Computed values

W₆₈Ta₂₁Si₁₁ glass (at.%) was studied in DFT (r2SCAN) (remark: a learned potential made the glass), where its harmonic specific heat at 500 K equals 0.147 J/(g K) and its harmonic specific heat at 600 K equals 0.148 J/(g K).

Within DFT (r2SCAN), Fe₆₆B₁₂P₂₂ glass (at.%) (remark: a learned potential made the glass) is found to have a harmonic specific heat at 500 K of 0.523 J/(g K) and a harmonic specific heat at 600 K of 0.532 J/(g K).

Fe₇₁B₂₃C₆ glass (at.%) was studied in DFT (r2SCAN) (remark: a learned potential made the glass), where its harmonic specific heat at 100 K equals 0.225 J/(g K), its harmonic specific heat at 150 K equals 0.334 J/(g K), its harmonic specific heat at 200 K equals 0.405 J/(g K), its harmonic specific heat at 250 K equals 0.452 J/(g K), its harmonic specific heat at 300 K equals 0.483 J/(g K) and its harmonic specific heat at 400 K equals 0.520 J/(g K).

Within r2SCAN+rVV10, Si₀.₆₆Ca₀.₃₄O₀.₅₃N₀.₇₆ glass (remark: a learned potential made the glass) is found to have a harmonic specific heat at 100 K of 0.240 J/(g K), a harmonic specific heat at 150 K of 0.390 J/(g K), a harmonic specific heat at 200 K of 0.515 J/(g K), a harmonic specific heat at 250 K of 0.618 J/(g K), a harmonic specific heat at 300 K of 0.703 J/(g K) and a harmonic specific heat at 400 K of 0.826 J/(g K).

Within r2SCAN+rVV10, As₂₈Sb₈Te₄₀Se₂₄ glass (at.%) (remark: a learned potential made the glass) is found to have a harmonic specific heat at 500 K of 0.245 J/(g K) and a harmonic specific heat at 600 K of 0.245 J/(g K).

(Ga₂O₃)₀.₃₃₃(ZnO)₀.₆₆₇ glass was studied in r2SCAN+rVV10 (remark: a learned potential made the glass), where its harmonic specific heat at 100 K equals 0.223 J/(g K), its harmonic specific heat at 150 K equals 0.321 J/(g K), its harmonic specific heat at 200 K equals 0.396 J/(g K), its harmonic specific heat at 250 K equals 0.452 J/(g K), its harmonic specific heat at 300 K equals 0.493 J/(g K) and its harmonic specific heat at 400 K equals 0.546 J/(g K).

Si₆₂H₂₂B₁₆ glass (ρ = 1.981 g/cm³) was studied in r2SCAN+rVV10 (remark: a learned potential made the glass), where its harmonic specific heat at 500 K equals 1.05 J/(g K) and its harmonic specific heat at 600 K equals 1.10 J/(g K).

Within DFT (r2SCAN), amorphous Fe71W15B14 (remark: a learned potential made the glass) is found to have a harmonic specific heat at 500 K of 0.346 J/(g K) and a harmonic specific heat at 600 K of 0.351 J/(g K).

Within r2SCAN+rVV10, Si₀.₉₂Mg₀.₀₈O₁.₄₇N₀.₃ glass (remark: a learned potential made the glass) is found to have a harmonic specific heat at 500 K of 0.975 J/(g K) and a harmonic specific heat at 600 K of 1.04 J/(g K).

amorphous Al77Ge13B10 oxide was studied in r2SCAN+rVV10 (remark: a learned potential made the glass), where its harmonic specific heat at 100 K equals 0.211 J/(g K), its harmonic specific heat at 150 K equals 0.371 J/(g K), its harmonic specific heat at 200 K equals 0.512 J/(g K), its harmonic specific heat at 250 K equals 0.628 J/(g K), its harmonic specific heat at 300 K equals 0.722 J/(g K) and its harmonic specific heat at 400 K equals 0.853 J/(g K).

Within r2SCAN+rVV10, (ZnO)₀.₅₉₂(In₂O₃)₀.₁₈₃(WO₃)₀.₂₂₅ glass (remark: a learned potential made the glass) is found to have a harmonic specific heat at 500 K of 0.446 J/(g K) and a harmonic specific heat at 600 K of 0.459 J/(g K).

amorphous Hf68Si21La11 oxide was studied in r2SCAN+rVV10 (remark: a learned potential made the glass), where its harmonic specific heat at 100 K equals 0.132 J/(g K), its harmonic specific heat at 150 K equals 0.194 J/(g K), its harmonic specific heat at 200 K equals 0.243 J/(g K), its harmonic specific heat at 250 K equals 0.281 J/(g K), its harmonic specific heat at 300 K equals 0.309 J/(g K) and its harmonic specific heat at 400 K equals 0.347 J/(g K).

Within r2SCAN+rVV10, (SiO₂)₀.₆₇₁(P₂O₅)₀.₀₉₂(TiO₂)₀.₁₇₃(B₂O₃)₀.₀₆₄ glass (remark: a learned potential made the glass; the cells have voids) is found to have a harmonic specific heat at 500 K of 0.952 J/(g K) and a harmonic specific heat at 600 K of 1.02 J/(g K).

Within r2SCAN+rVV10, amorphous Hf59Zr35Ba6 oxide (remark: a learned potential made the glass) is found to have a harmonic specific heat at 100 K of 0.133 J/(g K), a harmonic specific heat at 150 K of 0.199 J/(g K), a harmonic specific heat at 200 K of 0.251 J/(g K), a harmonic specific heat at 250 K of 0.290 J/(g K), a harmonic specific heat at 300 K of 0.318 J/(g K) and a harmonic specific heat at 400 K of 0.353 J/(g K).

Fe₅₆Nb₁₆Si₁₆P₁₂ glass (at.%) was studied in DFT (r2SCAN) (remark: a learned potential made the glass), where its harmonic specific heat at 100 K equals 0.228 J/(g K), its harmonic specific heat at 150 K equals 0.316 J/(g K), its harmonic specific heat at 200 K equals 0.365 J/(g K), its harmonic specific heat at 250 K equals 0.394 J/(g K), its harmonic specific heat at 300 K equals 0.411 J/(g K) and its harmonic specific heat at 400 K equals 0.430 J/(g K).

amorphous Ni44P25Pt16Au15 was studied in DFT (r2SCAN) (remark: a learned potential made the glass), where its harmonic specific heat at 500 K equals 0.256 J/(g K) and its harmonic specific heat at 600 K equals 0.259 J/(g K).

(In₂O₃)₀.₅₃₈(GeO₂)₀.₃₆₉(ZrO₂)₀.₀₉₂ glass was studied in r2SCAN+rVV10 (remark: a learned potential made the glass), where its harmonic specific heat at 100 K equals 0.175 J/(g K), its harmonic specific heat at 150 K equals 0.254 J/(g K), its harmonic specific heat at 200 K equals 0.314 J/(g K), its harmonic specific heat at 250 K equals 0.358 J/(g K), its harmonic specific heat at 300 K equals 0.391 J/(g K) and its harmonic specific heat at 400 K equals 0.433 J/(g K).

HfO₂–TiO₂–SiO₂ glass (51 mol% HfO₂, 27 mol% TiO₂, 22 mol% SiO₂) was studied in r2SCAN+rVV10 (remark: a learned potential made the glass), where its harmonic specific heat at 100 K equals 0.146 J/(g K), its harmonic specific heat at 150 K equals 0.225 J/(g K), its harmonic specific heat at 200 K equals 0.287 J/(g K), its harmonic specific heat at 250 K equals 0.336 J/(g K), its harmonic specific heat at 300 K equals 0.373 J/(g K) and its harmonic specific heat at 400 K equals 0.423 J/(g K).

Within r2SCAN+rVV10, amorphous H32N31Si30B7 at 2.419 g/cm³ (remark: a learned potential made the glass) is found to have a harmonic specific heat at 100 K of 0.214 J/(g K), a harmonic specific heat at 150 K of 0.383 J/(g K), a harmonic specific heat at 200 K of 0.546 J/(g K), a harmonic specific heat at 250 K of 0.698 J/(g K), a harmonic specific heat at 300 K of 0.834 J/(g K) and a harmonic specific heat at 400 K of 1.05 J/(g K).

In₁₃Sb₅₅Se₃₂ glass (at.%) was studied in r2SCAN+rVV10 (remark: a learned potential made the glass), where its harmonic specific heat at 500 K equals 0.230 J/(g K) and its harmonic specific heat at 600 K equals 0.231 J/(g K).

ZrO₂–SrO glass (95 mol% ZrO₂, 5 mol% SrO) was studied in r2SCAN+rVV10 (remark: a learned potential made the glass), where its harmonic specific heat at 500 K equals 0.540 J/(g K) and its harmonic specific heat at 600 K equals 0.557 J/(g K).

Within r2SCAN+rVV10, (TiO₂)₀.₇₉₅(La₂O₃)₀.₂₀₅ glass (remark: a learned potential made the glass) is found to have a harmonic specific heat at 100 K of 0.203 J/(g K), a harmonic specific heat at 150 K of 0.310 J/(g K), a harmonic specific heat at 200 K of 0.391 J/(g K), a harmonic specific heat at 250 K of 0.451 J/(g K), a harmonic specific heat at 300 K of 0.495 J/(g K) and a harmonic specific heat at 400 K of 0.551 J/(g K).

amorphous Fe67B20W8Zr5 was studied in DFT (r2SCAN) (remark: a learned potential made the glass), where its harmonic specific heat at 100 K equals 0.192 J/(g K), its harmonic specific heat at 150 K equals 0.270 J/(g K), its harmonic specific heat at 200 K equals 0.317 J/(g K), its harmonic specific heat at 250 K equals 0.346 J/(g K), its harmonic specific heat at 300 K equals 0.365 J/(g K) and its harmonic specific heat at 400 K equals 0.388 J/(g K).

SiO₀.₃₃N₁.₁₁ glass was studied in r2SCAN+rVV10 (remark: a learned potential made the glass), where its harmonic specific heat at 100 K equals 0.169 J/(g K), its harmonic specific heat at 150 K equals 0.320 J/(g K), its harmonic specific heat at 200 K equals 0.460 J/(g K), its harmonic specific heat at 250 K equals 0.585 J/(g K), its harmonic specific heat at 300 K equals 0.690 J/(g K) and its harmonic specific heat at 400 K equals 0.850 J/(g K).